{"compound": "Ta5Ge3B", "space_group": "P63/mcm", "method": "DFT-r2SCAN", "hull distance [meV atom⁻¹]": 12, "crystal binding energy relative to isolated atoms [eV per atom]": 6.90, "total density of states (TDOS) at EF [per eV per atom]": 0.43, "bare Sommerfeld coefficient [mJ/(mol K²)]": 9.09, "density ρ [g/cm3]": 13.81, "formation energy with SOC [eV per atom]": -0.502}
{"compound": "La3Tl5", "space_group": "Cmcm", "method": "DFT-r2SCAN", "hull distance [meV atom⁻¹]": 0.0, "crystal binding energy relative to isolated atoms [eV per atom]": 3.32, "total density of states (TDOS) at EF [per eV per atom]": 0.60, "bare Sommerfeld coefficient [mJ/(mol K²)]": 11.28, "density ρ [g/cm3]": 9.90, "formation energy with SOC [eV per atom]": -0.604}
{"compound": "Y2Cu2Al", "space_group": "P4/mbm", "method": "DFT-r2SCAN", "hull distance [meV atom⁻¹]": 37, "crystal binding energy relative to isolated atoms [eV per atom]": 4.27, "total density of states (TDOS) at EF [per eV per atom]": 0.74, "bare Sommerfeld coefficient [mJ/(mol K²)]": 8.75, "density ρ [g/cm3]": 5.48}
{"compound": "Co3GaSn5", "space_group": "C2/m", "method": "DFT-r2SCAN", "hull distance [meV atom⁻¹]": 123, "crystal binding energy relative to isolated atoms [eV per atom]": 3.62, "total density of states (TDOS) at EF [per eV per atom]": 0.23, "bare Sommerfeld coefficient [mJ/(mol K²)]": 4.86, "density ρ [g/cm3]": 7.53, "formation energy with SOC [eV per atom]": 0.082}
{"compound": "Hf3NiPd3As4", "space_group": "Pm", "method": "DFT-r2SCAN", "hull distance [meV atom⁻¹]": 15, "crystal binding energy relative to isolated atoms [eV per atom]": 5.14, "total density of states (TDOS) at EF [per eV per atom]": 0.08, "bare Sommerfeld coefficient [mJ/(mol K²)]": 2.1, "density ρ [g/cm3]": 10.49, "formation energy with SOC [eV per atom]": -0.819}
{"compound": "Ti4MoBi", "space_group": "C2/m", "method": "DFT-r2SCAN", "hull distance [meV atom⁻¹]": 38, "crystal binding energy relative to isolated atoms [eV per atom]": 4.57, "total density of states (TDOS) at EF [per eV per atom]": 0.54, "bare Sommerfeld coefficient [mJ/(mol K²)]": 7.62, "density ρ [g/cm3]": 7.74, "formation energy with SOC [eV per atom]": -0.110}
{"compound": "Pr3Os2O10", "space_group": "C2/m", "method": "DFT-r2SCAN", "hull distance [meV atom⁻¹]": 0.0, "total density of states (TDOS) at EF [per eV per atom]": 0.22, "bare Sommerfeld coefficient [mJ/(mol K²)]": 7.8, "density ρ [g/cm3]": 8.24, "total magnetization excluding 4f moments [μB per formula unit]": 0.00, "formation energy with SOC [eV per atom]": -2.452}
{"compound": "Mn12Ge5", "space_group": "R32", "method": "DFT-r2SCAN", "hull distance [meV atom⁻¹]": 27, "crystal binding energy relative to isolated atoms [eV per atom]": 3.56, "total density of states (TDOS) at EF [per eV per atom]": 0.62, "bare Sommerfeld coefficient [mJ/(mol K²)]": 24.8, "density ρ [g/cm3]": 6.78}
{"compound": "NiTeSe", "space_group": "Pmn21", "method": "DFT-r2SCAN", "hull distance [meV atom⁻¹]": 47, "crystal binding energy relative to isolated atoms [eV per atom]": 3.38, "total density of states (TDOS) at EF [per eV per atom]": 0.07, "bare Sommerfeld coefficient [mJ/(mol K²)]": 0.51, "density ρ [g/cm3]": 6.97, "formation energy with SOC [eV per atom]": -0.224, "expt.": "NiTeSe (kitkaite, hexagonal, P-3m1): density = 7.19 g/cm³"}
{"compound": "UIr2Si2", "space_group": "I4/mmm", "method": "DFT-r2SCAN", "hull distance [meV atom⁻¹]": 0.0, "crystal binding energy relative to isolated atoms [eV per atom]": 6.79, "total density of states (TDOS) at EF [per eV per atom]": 0.38, "bare Sommerfeld coefficient [mJ/(mol K²)]": 4.45, "density ρ [g/cm3]": 13.64, "formation energy with SOC [eV per atom]": -0.974, "expt.": "UIr2Si2 (CaBe2Ge2 type, P4/nmm): Sommerfeld coefficient = 105 mJ/(mol K²)"}
{"compound": "Sc4CoRu2Sn", "space_group": "R-3m", "method": "DFT-r2SCAN", "hull distance [meV atom⁻¹]": 46, "crystal binding energy relative to isolated atoms [eV per atom]": 5.13, "total density of states (TDOS) at EF [per eV per atom]": 0.30, "bare Sommerfeld coefficient [mJ/(mol K²)]": 5.68, "density ρ [g/cm3]": 6.61, "formation energy with SOC [eV per atom]": -0.541}
{"compound": "YNi2B2C", "space_group": "I4/mmm", "method": "DFT-r2SCAN", "hull distance [meV atom⁻¹]": 0.0, "crystal binding energy relative to isolated atoms [eV per atom]": 6.13, "total density of states (TDOS) at EF [per eV per atom]": 0.55, "bare Sommerfeld coefficient [mJ/(mol K²)]": 7.74, "density ρ [g/cm3]": 6.18, "expt.": "Sommerfeld coefficient = 19.02 mJ/(mol K²) (single crystal, normal state, heat capacity)"}